Simulation summary

crystal, symmetry, functional, result
TeS2, P-3m1, r2SCAN+rVV10, "electron affinity (EA) of a single layer 5.46 eV; single-layer thickness (outermost atoms, center to center) 3.09 Å; strain ε of the layer when freed from the bulk -0.2 %; stacking period per layer in the parent crystal 5.90 Å; minimum interatomic separation between neighbouring layers 3.56 Å"
Sn₂TeS₆, P-31m, r2SCAN+rVV10, "electron affinity (EA) of a single layer 4.97 eV; single-layer thickness (outermost atoms, center to center) 2.97 Å; strain ε of the layer when freed from the bulk 0.0 %; stacking period per layer in the parent crystal 5.99 Å; minimum interatomic separation between neighbouring layers 3.61 Å"
AgReO₂F₄, P-42₁m, r2SCAN+rVV10, "electron affinity (EA) of a single layer 5.61 eV; single-layer thickness (outermost atoms, center to center) 8.04 Å; strain ε of the layer when freed from the bulk -0.2 %; stacking period per layer in the parent crystal 9.66 Å; minimum interatomic separation between neighbouring layers 3.01 Å"
germanium monoxide, Pmn2₁, r2SCAN+rVV10, "electron affinity (EA) of a single layer 2.92 eV; single-layer thickness (outermost atoms, center to center) 2.31 Å; stacking period per layer in the parent crystal 4.49 Å; minimum interatomic separation between neighbouring layers 3.63 Å"